{"compound": "lanthanum yttrium silver antimonide LaYAg2Sb4", "space_group": "P4mm", "method": "r²SCAN+rVV10", "cell volume [Å³]": 202.5, "number of atoms in the cell": 8}